Computed values

- CaTh3P4 (Cmmm, No. 65): r2SCAN with the coupling to phonons electronic heat capacity coefficient γ_el (r2SCAN functional) 8.75 mJ/(mol K²)
- Ta2Co (I4/mcm, No. 140): r2SCAN with the coupling to phonons electronic heat capacity coefficient γ_el (r2SCAN functional) 8.08 mJ/(mol K²)